First-principles data

* Ba2SmFe3O8 (P4/mmm): r2SCAN+U unit-cell volume (Z = 1) 185.1 Å³
* tetragonal Ba$_2$Pt$_4$AgSn$_3$ intermetallic (P$\bar{4}$m2, no. 115): r2SCAN unit-cell volume 239.7 Å³, number of atoms in the cell 10, volume per atom 23.97 Å³
* orthorhombic SnPb$_2$Se$_2$Te (Immm, no. 71): MACE-MPA-0 (machine-learned potential) unit-cell volume 373.0 Å³, number of atoms in the cell 12, volume per atom 31.09 Å³
* triclinic LiHSO$_4$ (P1, no. 1): r2SCAN+rVV10 unit-cell volume (7 atoms) 69.93 Å³
* monoclinic Zr$_2$As$_3$PS$_{12}$ (Pm, no. 6): BLYP unit-cell volume (Z = 1) 561.2 Å³
* orthorhombic silver cadmium aluminum telluride (AgCdAlTe$_3$) (C222, no. 21): r2SCANh unit-cell volume 768.7 Å³, number of formula units Z 4, volume per atom 32.03 Å³
* cubic sodium molybdenum fluoride (NaMoF$_6$) (Fm$\bar{3}$m, no. 225): r2SCAN unit-cell volume (Z = 4) 572.8 Å³, volume per atom 17.90 Å³
* Si5Sn (P3m1): GFN1-xTB (tight binding) unit-cell volume (6 atoms) 140.4 Å³